Computed values

formula; space group; functional; surface energy [J/m²]
Fe5Co2 (21-37); R-3m; DFT-r2SCAN; 2.9